DFT results

Zr4CuGe in I422, no. 97 by r2SCAN => electric field gradient V_zz at Zr 6.84 ×10²¹ V/m², asymmetry parameter of the electric field gradient at Zr 0.46, magnitude of C_Q(Zr) 29.1 MHz, highest-frequency Zr NQR line 8.40 MHz, electric field gradient V_zz at Cu -1.32 ×10²¹ V/m², asymmetry parameter of the electric field gradient at Cu 0.00
Sc5ZrZn4 in P4/mmm, no. 123 by r2SCAN => electron occupation of the 3d subshell per scandium atom 2.1, Sc 3d-band center vs. E_F (occupied states) -1.42 eV, electron occupation of the 4d subshell per zirconium atom 3.3, Zr 4d-band center vs. E_F (occupied states) -0.99 eV, electron occupation of the 3d subshell per zinc atom 9.9, Zn 3d-band center vs. E_F (occupied states) -7.23 eV
Ir4Ga3Al in P4/mmm, no. 123 by r2SCAN => mean Ir Bader volume 19.1 Å³, mean Ga Bader volume 9.8 Å³, mean Al Bader volume 4.2 Å³
Ca3GeO(001) (Imma)/HfSe3(001) (P21/m) stack by r2SCAN+rVV10 => interfacial work of separation 1.39 J/m², shortest interatomic distance across the interface 2.97 Å
AlPO4 in I-4 by r2SCAN => energy above hull (E_hull) 7 meV/atom, atomization energy per atom 5.91 eV atom⁻¹, calculated density 2.19 g/cm^3 [measured: AlPO4 (berlinite, hexagonal, P3121): density = 2.618 g/cm³ (X-ray)]
C6H18CaN2O7 in C2/c, no. 15 by r2SCAN+rVV10 => energy above hull (E_hull) 62 meV/atom, atomization energy per atom 4.34 eV atom⁻¹, calculated density 1.58 g/cm^3
Be8SeO7 in P3m1, no. 156 by PET-OMAD-S (machine-learned potential) => G_Hill 115.8 GPa, Hill-averaged Young's modulus 285.6 GPa, highest Γ-point phonon frequency of the simulation cell 907.0 cm-1, ΔH_mix relative to BeO (P63mc) and BeSe (P63mc) 233.7 meV/atom, VRH Poisson's ratio 0.233, longitudinal sound velocity v_l (polycrystalline) 9.873 km s⁻¹
Zr2PdAl3 in R-3m, no. 166 by r2SCAN => unscreened free-carrier plasma energy ħω_p 3.80 eV, lowest principal unscreened plasma frequency 3.75 eV, lowest plasmon excitation energy 16.59 eV, plasmonic quality factor −ε_1/ε_2 at 633 nm 0.09, solar-weighted absorptance of an optically thick sample 43 %, VLT (10 nm film) 27 %